{"compound": "Cd1 Ga4 Mg1 S8", "space_group": "P4̄, No. 81", "method": "DFT-r2SCAN", "field gradient Vzz (Mg) [×10²¹ V/m²]": 0.84, "field gradient's asymmetry (Mg)": 0.00, "quadrupole coupling size (Mg) [MHz]": 4.02, "highest NQR line (Mg) [MHz]": 1.21, "field gradient Vzz (Cd) [×10²¹ V/m²]": 3.89, "field gradient's asymmetry (Cd)": 0.00}